Calculated properties

compound  space group  case  method  remark  most positive stable net charge [e]
HfZrO₄  Pc  V_Zr center, chemically ordered alloy  HSE06  v_Zr(0) can rearrange into a lower defect; the host may rearrange around v_Zr(0); v_Zr can rearrange into a lower defect; shallow levels aren't counted  0